When BaPaZnP3 (No. 11) is calculated with r2SCAN+rVV10, the cell volume is 309.8 Å³ and the number of formula units Z is 2.

We ran r2SCAN on rock-salt CaS and found that its unit cell volume is 184.8 Å³, its number of atoms in the cell is 8 and its volume per atom is 23.10 Å³.

When Ho4CdS7 (No. 8) is calculated with r2SCAN, the unit cell volume is 533.8 Å³, the number of atoms in the cell is 24 and the volume per atom is 22.24 Å³.

When PtNi (No. 166) is calculated with HSE06, the unit-cell volume (hexagonal axes, Z = 3) is 81.66 Å³ and the volume per atom is 13.61 Å³.

When Al2Ga2SbAs3 (No. 25) is calculated with GFN1-xTB (tight binding), the conventional cell volume is 191.0 Å³ and the number of formula units Z is 1.

When Li3BaMnN3 (No. 148) is calculated with r2SCAN, the cell volume (hexagonal axes, 48 atoms) is 606.7 Å³.

When Sr3CaSO3 (No. 38) is calculated with AM05, the unit cell volume (16 atoms) is 297.3 Å³.

We ran AM05 on BaHOAt (No. 12) and found that its volume of the conventional unit cell is 460.8 Å³ and its number of atoms in the cell is 16.

We ran PBEsol on V3NbMn4 (Pmmm) and found that its cell volume V is 96.45 Å³, its number of atoms in the cell is 8 and its volume per atom is 12.06 Å³.

When L12 ZrPt3 (No. 221) is calculated with r2SCAN, the unit cell volume is 65.18 Å³ and the number of formula units Z is 1.

When NbRe2 (No. 164) is calculated with revPBE, the unit cell volume (Z = 1) is 48.84 Å³.

We ran LDA+U on Cu3TaAs2I2 (No. 35) and found that its volume of the conventional unit cell is 375.6 Å³, its number of formula units Z is 2 and its volume per atom is 23.47 Å³.

We ran r2SCAN+rVV10 on ScInSe3 (No. 70) and found that its volume of the unit cell is 2005 Å³, its number of atoms in the cell is 80 and its volume per atom is 25.06 Å³.

We ran HSE06 on PtIn4 (No. 229) and found that its volume of the conventional unit cell is 251.6 Å³, its number of formula units Z is 2 and its volume per atom is 25.16 Å³.

When CuS2 (No. 58) is calculated with r2SCAN, the unit cell volume is 98.19 Å³ and the number of formula units Z is 2.

We ran r2SCAN on Y4Ir7Pb6 (No. 229) and found that its cell volume V (34 atoms) is 698.6 Å³.